First-principles data

PtCuGa4 (space group P4/mmm) was studied in r2SCAN, where its magnitude of CQ(Ga) equals 6.99 MHz and its highest nuclear quadrupole resonance frequency of gallium equals 3.55 MHz.
La2NiS5Sc (space group Cmc2_1) was studied in r2SCAN, where its magnitude of CQ(Sc) equals 13.5 MHz and its highest nuclear quadrupole resonance frequency of scandium equals 2.72 MHz.
Within r2SCAN, HfMoP (space group P-62m) is found to have a magnitude of CQ(Mo) of 2.15 MHz and a highest nuclear quadrupole resonance frequency of molybdenum of 0.633 MHz.
Within r2SCAN, Ge2Ir3Sr (space group P6/mmm) is found to have a magnitude of CQ(Ge) of 34.9 MHz and a highest nuclear quadrupole resonance frequency of germanium of 5.82 MHz.
Cu2MnZn6 (space group C2/m) was studied in r2SCAN, where its magnitude of CQ(Cu) equals 3.12 MHz and its highest nuclear quadrupole resonance frequency of copper equals 1.58 MHz.
Li8S6Sb (space group R-3) was studied in r2SCAN, where its magnitude of CQ(S) equals 16.8 MHz and its highest nuclear quadrupole resonance frequency of sulfur equals 8.44 MHz.
Within r2SCAN, Al3GeLa2Pt4 (space group P-4m2) is found to have a magnitude of CQ(Ge) of 18.3 MHz and a highest nuclear quadrupole resonance frequency of germanium of 3.05 MHz.
Within r²SCAN+rVV10, huangite Al6CaH12O28S4 is found to have a magnitude of CQ(Al) of 9.00 MHz and a highest nuclear quadrupole resonance frequency of aluminum of 2.70 MHz.
Within r2SCAN, GdO6Sr2Ta (space group C2/m) is found to have a magnitude of CQ(Gd) of 226 MHz, a highest nuclear quadrupole resonance frequency of gadolinium of 114 MHz, an electric field gradient Vzz at Ta of -3.92 ×10²¹ V/m², a ηQ(Ta) of 0.52, a magnitude of CQ(Ta) of 300 MHz and a highest nuclear quadrupole resonance frequency of tantalum of 62.5 MHz.
Li2MnSe4Ti (space group P2/m) was studied in r2SCAN, where its magnitude of CQ(Ti) equals 6.42 MHz and its highest nuclear quadrupole resonance frequency of titanium equals 1.37 MHz.
Within r²SCAN+rVV10, Al2Br8Ge (space group C2/m) is found to have a magnitude of CQ(Ge) of 8.08 MHz and a highest nuclear quadrupole resonance frequency of germanium of 1.29 MHz.
Br8PuRb2Sr (space group P-1) was studied in r²SCAN+U, where its magnitude of CQ(Sr) equals 60.4 MHz and its highest nuclear quadrupole resonance frequency of strontium equals 9.58 MHz.
BaAu4In4 (space group P42/nmc) was studied in r2SCAN, where its magnitude of CQ(In) equals 70.5 MHz and its highest nuclear quadrupole resonance frequency of indium equals 11.7 MHz.
Within r2SCAN, Cu4ScZn8 (space group I4/mmm) is found to have a magnitude of CQ(Cu) of 11.6 MHz and a highest nuclear quadrupole resonance frequency of copper of 6.38 MHz.
MnO8P2Zn2 (space group P2_1/c) was studied in r²SCAN+U, where its magnitude of CQ(Mn) equals 41.9 MHz, its highest nuclear quadrupole resonance frequency of manganese equals 12.2 MHz, its electric field gradient Vzz at P equals -1.36 ×10²¹ V/m² and its ηQ(P) equals 0.56.
Ga4LaSr (space group P6/mmm) was studied in r2SCAN, where its magnitude of CQ(La) equals 27.7 MHz, its highest nuclear quadrupole resonance frequency of lanthanum equals 5.94 MHz, its electric field gradient Vzz at Ga equals 1.99 ×10²¹ V/m², its ηQ(Ga) equals 0.00, its magnitude of CQ(Ga) equals 8.25 MHz and its highest nuclear quadrupole resonance frequency of gallium equals 4.12 MHz.
O3Rb2Zr (space group Cmcm) was studied in r2SCAN, where its magnitude of CQ(Zr) equals 25.7 MHz and its highest nuclear quadrupole resonance frequency of zirconium equals 6.96 MHz.
ZrAlSi (space group Cmcm) was studied in r2SCAN, where its magnitude of CQ(Al) equals 4.98 MHz, its highest nuclear quadrupole resonance frequency of aluminum equals 1.49 MHz, its electric field gradient Vzz at Si equals -1.89 ×10²¹ V/m² and its ηQ(Si) equals 0.08.
ordered Rb0.5Na0.5AgCl2 (space group I222) was studied in r²SCAN+rVV10, where its magnitude of CQ(Na) equals 0.662 MHz, its highest nuclear quadrupole resonance frequency of sodium equals 0.370 MHz, its electric field gradient Vzz at Ag equals -14.5 ×10²¹ V/m², its ηQ(Ag) equals 0.57, its electric field gradient Vzz at Cl equals 10.3 ×10²¹ V/m² and its ηQ(Cl) equals 0.15.
BLa2Ni6 (space group R-3m) was studied in r2SCAN, where its magnitude of CQ(Ni) equals 15.3 MHz, its highest nuclear quadrupole resonance frequency of nickel equals 8.57 MHz, its electric field gradient Vzz at B equals -0.34 ×10²¹ V/m², its ηQ(B) equals 0.00, its magnitude of CQ(B) equals 0.330 MHz and its highest nuclear quadrupole resonance frequency of boron equals 0.165 MHz.
Within r2SCAN, Ba2Pd3Ga2 (space group C2/m) is found to have a magnitude of CQ(Ga) of 27.8 MHz and a highest nuclear quadrupole resonance frequency of gallium of 14.1 MHz.
AsTe4Ti (space group C2/m) was studied in r²SCAN+rVV10, where its magnitude of CQ(As) equals 30.1 MHz and its highest nuclear quadrupole resonance frequency of arsenic equals 17.3 MHz.
HfO12P3Ta (space group R3c) was studied in r2SCAN, where its magnitude of CQ(Ta) equals 22.7 MHz, its highest nuclear quadrupole resonance frequency of tantalum equals 4.86 MHz, its electric field gradient Vzz at P equals -2.28 ×10²¹ V/m² and its ηQ(P) equals 0.34.
Within r2SCAN, MnRh6Ru (space group P4/mmm) is found to have a magnitude of CQ(Ru) of 13.3 MHz and a highest nuclear quadrupole resonance frequency of ruthenium of 3.83 MHz.